Computed values

compound & space group & theory & result \\
\hline
rubidium zinc nickel fluoride (Rb$_{2}$ZnNiF$_{6}$) & Fm-3m, #225 & r²SCAN+U & principal EFG component V$_{zz}$ at the F site 10.8 ×10²¹ V/m²; EFG asymmetry parameter η at the F site 0.00 \\
Rb6BaBr8 & Fm-3m & r²SCAN+rVV10 & principal EFG component V$_{zz}$ at the Rb site 0.78 ×10²¹ V/m²; EFG asymmetry parameter η at the Rb site 0.69; absolute value of the nuclear quadrupole coupling constant of rubidium 2.51 MHz; highest nuclear quadrupole resonance frequency of rubidium 1.35 MHz; principal EFG component V$_{zz}$ at the Ba site 0.00 ×10²¹ V/m² \\
pyrochlore Cd$_{2}$Ru$_{2}$O$_{7}$ & - & DFT-r2SCAN & principal EFG component V$_{zz}$ at the Cd site -15.9 ×10²¹ V/m²; EFG asymmetry parameter η at the Cd site 0.05; principal EFG component V$_{zz}$ at the Ru site 1.49 ×10²¹ V/m²; EFG asymmetry parameter η at the Ru site 0.77; absolute value of the nuclear quadrupole coupling constant of ruthenium 16.6 MHz; highest nuclear quadrupole resonance frequency of ruthenium 4.56 MHz \\
copper zinc phosphide (CuZnP) & C2, #5 & DFT-r2SCAN & principal EFG component V$_{zz}$ at the Cu site 4.65 ×10²¹ V/m²; EFG asymmetry parameter η at the Cu site 0.54; absolute value of the nuclear quadrupole coupling constant of copper 24.8 MHz; highest nuclear quadrupole resonance frequency of copper 13.0 MHz; principal EFG component V$_{zz}$ at the Zn site -3.81 ×10²¹ V/m²; EFG asymmetry parameter η at the Zn site 0.44 \\